Calculated properties

vdW-DF-cx run on β-Li3Sb finished: unit-cell volume (Z = 4) = 285.8 Å³, volume per atom = 17.86 Å³
r2SCAN+rVV10 run on KBiMgSe3 [P21/m] finished: conventional cell volume (12 atoms) = 367.4 Å³
r2SCAN run on RbKTbNbO5 [P4/nmm] finished: unit cell volume = 293.9 Å³, number of atoms in the cell = 18
r2SCAN+rVV10 run on TlBiSb [Imm2] finished: unit cell volume (Z = 4) = 380.0 Å³
r2SCAN run on CdBe31Te32 [P-43m] finished: volume of the conventional unit cell (Z = 1) = 1475 Å³, volume per atom = 23.05 Å³
r2SCAN run on Ba3Co2Sn7 [Cmmm] finished: conventional cell volume (Z = 2) = 671.0 Å³, volume per atom = 27.96 Å³
r2SCANh run on YFe3 [R-3m] finished: unit cell volume (hexagonal axes) = 583.9 Å³, number of atoms in the cell = 36
BLYP run on Sn2PbCdS4 [P4/mmm] finished: volume of the unit cell = 213.8 Å³, number of atoms in the cell = 8
r2SCAN run on Sc2AsSe [P63/mmc] finished: conventional cell volume = 165.0 Å³, number of formula units Z = 2
optB88-vdW run on In4PBi2Sb [P-4m2] finished: cell volume = 281.1 Å³, number of formula units Z = 1
HSE12s run on AuCu3-type GdSn3 (remark: not the ground state) finished: cell volume V (4 atoms) = 104.5 Å³
PBEsol run on Ta3Rh [Pm-3n] finished: cell volume V (Z = 2) = 133.2 Å³